First-principles data

Formula, Symmetry, Method, Remark, Magnetic moment per formula unit [μB]
SrGaSi, "I41md, no. 109", DFT-r2SCAN, -, 0.00
LiCaP, "Pnma, no. 62", HSE06+D3, -, 0.00
NaClO3, "R3, no. 146", DFT-r2SCAN, -, 0.00
SrPd3In2, "P6/mmm, no. 191", DFT-r2SCAN, -, 0.00
HgAl2O4, "Pnnm, no. 58", DFT-r2SCAN, -, 0.00
Y2AuGa3, "P3m1, no. 156", DFT-r2SCAN, -, 0.00
ZrCo2Al, Fm-3m, rev-vdW-DF2+SOC, other calculations of this phase find no net moment, 0.96
NaAlTe2, I4/mcm, HSEsol, -, 0.00
Cs2Ca(O2)2, I41/amd, DFT-r2SCAN, -, 0.00
MnTe2, Fd-3m, DFT (LDA), -, 2.91
Zn3PI3, "R3m, no. 160", DFT-PBE, -, 0.00
Tl2Hf7N6, "R-3m, no. 166", DFT-r2SCAN, -, 0.00
MnNi2Al, "Fm-3m, no. 225", DFT (LDA), -, 3.91
Ca6GaN5, P63/mcm, r2SCAN+rVV10, -, 0.00
CrMnCoSi, "F-43m, no. 216", r2SCAN-L, doubtful, 2.0
Sr4IrO6, "R-3c, no. 167", DFT-HSE06, -, 1.00